Calculated properties

intermetallic Fe9Co2Pd (P4/mmm) by SevenNet-0 (machine-learned potential) → volume of the conventional unit cell 144.8 Å³, number of formula units Z 1
KAg3O2 (Cmme) by r2SCAN → volume of the conventional unit cell (24 atoms) 523.2 Å³
intermetallic MgYCu2 (Fm-3m) by HSE06 → cell volume V 296.2 Å³, number of formula units Z 4
ordered PdIn0.5Al0.5 (P6_3/mmc) by r2SCAN → volume of the unit cell (8 atoms) 135.0 Å³
Sn2GeSi5 (P1) by AM05 → volume of the conventional unit cell 383.7 Å³, number of formula units Z 2
Mg2SeS (P4/mmm) by MACE-MPA-0+D3(BJ) (machine-learned potential) → cell volume V 73.92 Å³, number of formula units Z 1
In2GaBP3Sb (Amm2) by PBEsol → unit-cell volume 351.7 Å³, number of formula units Z 2
TaCuZn2 (Cmmm) by r2SCAN+rVV10 → cell volume V 111.4 Å³, number of atoms in the cell 8
In5N2AsSb2 (Cm) by r2SCAN → conventional cell volume (20 atoms) 490.8 Å³
HfZrTiPtS8 (P2/m) by r2SCAN+D3(BJ) → unit cell volume (12 atoms) 249.1 Å³
intermetallic Ta2NbBi (P4/nmm) by r2SCAN+rVV10 → unit cell volume (8 atoms) 168.6 Å³, volume per atom 21.08 Å³
Li4H3O3Br (P2_1/m) by PW91 → unit cell volume (22 atoms) 274.5 Å³
PdSe2 (Pa-3) by PBEsol → conventional cell volume (12 atoms) 233.0 Å³
intermetallic ZrAuPb (Pnma) by r2SCAN → unit-cell volume 263.1 Å³, number of formula units Z 4
intermetallic Cs5InPb8 (R-3m) by r2SCAN+rVV10 → unit cell volume (hexagonal axes, 42 atoms) 1789 Å³
ruthenium by GFN1-xTB (tight binding) → unit cell volume 28.13 Å³, number of atoms in the cell 2